Task: estimate the r²SCAN+rVV10 result for the niobium ditelluride (10-1)/potassium hydride (100) interface (remark: this method failed a lab check: work of separation).
Answer: work of separation W_sep 0.168 J/m^2

Task: estimate the r²SCAN+rVV10 result for the tantalum pentoxide (100)/magnesium aluminate (111) interface.
Answer: work of separation W_sep 2.11 J/m^2, shortest interatomic distance across the interface 1.85 Å and interfacial dipole shift 2.40 eV

Q: What does r²SCAN+rVV10 give for the lithium bromide (100)/barium sulfide (100) interface?
A: The work of separation W_sep is 0.458 J/m^2, the shortest interatomic distance across the interface is 2.44 Å and the interfacial dipole shift is 1.47 eV.

Q: What does r²SCAN+rVV10 give for I41/a CaWO4(001) on P-3m1 Ge2Sb2Te5(0001)?
A: The work of separation W_sep is 0.283 J/m^2, the shortest interatomic distance across the interface is 3.22 Å and the interfacial dipole shift is 0.175 eV.

Task: estimate the r²SCAN+rVV10 result for Fm-3m CeO2(111) on P63/mmc MoS2(0001).
Answer: work of separation W_sep 0.347 J/m^2, shortest interatomic distance across the interface 3.00 Å and interfacial dipole shift -0.0495 eV

Q: What does r²SCAN+rVV10 give for the iridium(111)/Bi4Se3(0001) interface?
A: The work of separation W_sep is 1.72 J/m^2, the shortest interatomic distance across the interface is 2.70 Å and the contact potential Vc is 1.13 eV.

Q: What does r²SCAN+rVV10 give for F-43m AlAs(110) on Cmcm InVO4(112)?
A: The work of separation W_sep is 1.33 J/m^2, the shortest interatomic distance across the interface is 1.71 Å and the interfacial dipole shift is 0.0194 eV.

Task: estimate the r²SCAN+rVV10 result for R-3m Ca2AsI(10-14) on I-43d Th3P4(100).
Answer: work of separation W_sep 1.12 J/m^2, shortest interatomic distance across the interface 2.93 Å and interfacial dipole shift -0.04 eV

Task: estimate the r²SCAN+rVV10 result for the ε-GaSe(0001)/aluminum phosphide (111)A interface.
Answer: work of separation W_sep 0.44 J/m^2, shortest interatomic distance across the interface 2.78 Å and interfacial dipole shift -0.59 eV

Task: estimate the r²SCAN+rVV10 result for the δ-NbN(100)/potassium oxide (111) interface (remark: this method failed a lab check: work of separation).
Answer: work of separation W_sep 0.38 J/m^2

Task: estimate the r²SCAN+rVV10 result for the Cr5B3(101)/ruthenium(10-10) interface.
Answer: work of separation W_sep 5.71 J/m^2, shortest interatomic distance across the interface 2.04 Å and contact potential Vc 0.0303 eV

Task: estimate the r²SCAN+rVV10 result for the magnesium fluoride (101)/potassium peroxide (111) interface.
Answer: work of separation W_sep 0.242 J/m^2, shortest interatomic distance across the interface 2.67 Å and interfacial dipole shift 0.104 eV